DFT results

Na2MgGeO4 [Pc, No. 7], conduction electrons
functional: HSE06 with spin–orbit coupling
maximum power factor per unit relaxation time (PF/τ) at room temperature: 2.7 ×10¹⁰ W/(m K² s)
maximum power factor per unit relaxation time (PF/τ) at 600 K: 7.5 ×10¹⁰ W/(m K² s)
maximum power factor per unit relaxation time (PF/τ) at 900 K: 14 ×10¹⁰ W/(m K² s)

Hg(OH)F [P212121], at 300 K
functional: DFT-r2SCAN
single-grain lattice thermal conductivity κl (a axis, 100 nm grain): 1.5 W/(m K)
intragrain lattice thermal conductivity along b for a grain size of 100 nm: 0.86 W/(m K)
κL along c in a single 100 nm grain: 3.5 W/(m K)

La4Sb2AsTe [P2/m]
functional: r²SCAN+rVV10
density of states at the Fermi energy: 0.28 per eV per atom

Pd4Ag2ZnGa [P4/mmm], on the lattice of Pd4Ag2ZnHg
functional: DFT-HSE06
calculated band gap: 0.0 eV

c-boron phosphide, temp. 600 K
functional: DFT-r2SCAN
lattice component of thermal conductivity (κl): 190 W/(m K)
lattice thermal conductivity κl in the absence of isotopic disorder: 200 W/(m K)
κ_lat (grain size 100 nm): 71 W/(m K)
phononic thermal diffusivity: 62 mm²/s
constant-volume volumetric heat capacity ρc_v: 3.03 MJ/(m³ K)
anharmonic linewidth/frequency (heat-capacity-weighted, %): 0.40

ordered CuS0.5Te0.5 [P-4m2, No. 115], +2.4% equibiaxial strain in (100)
functional: DFT-r2SCAN
electron-phonon coupling constant λ: 0.492
electron mean free path at room temperature: 6.104 nm

MoIr7 [Fm-3m], neutral Ir vacancy (next to 10 Ir and 2 Mo), 32-atom cell, Ir-rich
functional: rMS-RPBEl
remark: doubtful: it includes the strain energy of another functional's geometry
defect formation energy: 2.8 eV

LaCu8Zn4 [I4/mmm, No. 139]
functional: DFT-r2SCAN
occupation n_3d per Zn atom: 10
EF-referenced center of mass of the occupied Zn 3d partial DOS: -7.65 eV

Sr2Pd2Zn3 (110) [C2/m, No. 12], 11.4 Å thick film
functional: HSEsol
density of states within about 0.2 eV of the Fermi energy: 0.396 states/eV per atom

YNi2Zn9 [I41/amd]
functional: DFT-r2SCAN
density of states at the Fermi energy: 0.56 per eV per atom

Pb3PdO4 [I4/mmm, No. 139]
functional: DFT-HSE06
remark: doubtful: it includes the strain energy of another functional's geometry
E_form: -0.7 eV/atom

YNiIrGe2 [I-4m2]
functional: DFT-r2SCAN
resistivity–mean free path product along the worst axis: 26.7 ×10⁻¹⁶ Ω m²

Ga3AlAsSb3 [R3m, No. 160]
functional: DFT (LDA)
remark: doubtful: it includes the strain energy of another functional's geometry
E_form: -0.2 eV/atom

Cs2ZnClI3 [Immm, No. 71]
functional: r²SCAN0
calculated band gap: 3.7 eV

kotulskite (palladium monotelluride) [P6_3/mmc, No. 194]
functional: PBEsol+DMFT
largest persistent d-electron local moment in the paramagnet: 0.026 Bohr magnetons
maximum instantaneous local moment of a d shell: 0.747 Bohr magnetons
effective mass enhancement: 1.032

perovskite cesium calcium fluoride, sodium incorporated on the calcium sublattice
functional: r²SCAN with HSE06 band edges
remark: further charges may be stable
full width at half maximum of the emission band at room temperature for electron capture at charge 0: 1.00 eV

LaMg3Rh4 [P4/mmm, No. 123]
functional: DFT-r2SCAN
hyperbolic window width: 0.00 eV
average interband contribution to Im(ε) in the 800–2500 nm range: 35

CoAuInSb [P-1, No. 2]
functional: mBEEF
density of states within about 0.4 eV of the Fermi energy: 0.528 states/eV per atom

Mg5GeBr12 [C2/m, No. 12]
functional: r²SCAN+rVV10
effective electron mass in the b direction: 0.53 m_0
electron effective mass along the a axis: 0.53 m_0
conduction-band effective mass normal to the (001) plane: 10 m_0

Ta4MnNb5Ni2 [C2/m, No. 12]
functional: DFT-r2SCAN
density of states within about 0.4 eV of the Fermi energy: 0.997 states/eV per atom
formation energy referenced to the R-3m phases of Ta2Nb3Ni and Ta2Mn3Ni: 23.06 meV/atom

BaTa26W20As4 [P4/mmm, No. 123]
functional: r²SCAN+rVV10
E_form: -0.2 eV/atom

SrLa4Te5 [C2/m]
functional: r²SCAN+rVV10
EF-referenced center of mass of the occupied Te 5p partial DOS: -3.93 eV

Mg2Ni3Rh [R-3m]
functional: DFT-r2SCAN
reflectance at 450 nm: 59 %
reflectance at 550 nm: 64 %
reflectance at 633 nm: 63 %
reflectance at 650 nm: 63 %

YCo3H2 [R-3m, No. 166]
functional: DFT-r2SCAN
Bader partial charge averaged over Y sites: 1.70 e
Bader partial charge averaged over Co sites: -0.24 e
Bader partial charge averaged over H sites: -0.49 e